Calculated properties

| compound | space group | method | result |
|---|---|---|---|
| Cu6InSn | P-6m2 | r2SCAN+D3(BJ) | cell volume (Z = 1) 109.0 Å³ |
| Cd2HgSe3 | Cc | Stillinger-Weber (force field) | cell volume 668.1 Å³; number of atoms in the cell 24 |
| LaAgAl6 | P4/mmm | PET-OMat-S (machine-learned potential) | cell volume 163.9 Å³; number of atoms in the cell 8 |
| Ba3GaN3H2 | P2_1 | r²SCAN | cell volume 331.2 Å³; number of atoms in the cell 18; volume per atom 18.40 Å³ |
| phospham | C2 | GGA-PBE | cell volume (Z = 10) 578.8 Å³ |
| BP | Fmm2 | r2SCAN+rVV10 | cell volume 134.1 Å³; number of atoms in the cell 8 |
| Hf7ZrO16 | I-4m2 | r²SCAN | cell volume 533.8 Å³; number of formula units Z 2 |
| NaSrSb | F-43m | PET-MAD-S 1.6 (machine-learned potential) | cell volume 441.7 Å³; number of atoms in the cell 12; volume per atom 36.81 Å³ |
| RbTl4Cl5 | Cmcm | r2SCAN+rVV10 | cell volume (40 atoms) 1192 Å³ |
| DyRuB2 | Pnma | r²SCAN | cell volume 197.6 Å³; number of atoms in the cell 16 |
| ordered Na0.5Li0.5C | Imm2 | PW91 | cell volume 124.0 Å³; number of atoms in the cell 8; volume per atom 15.50 Å³ |
| NaHoO2 | R-3m | HSE06 | cell volume (hexagonal axes) 166.0 Å³; number of formula units Z 3 |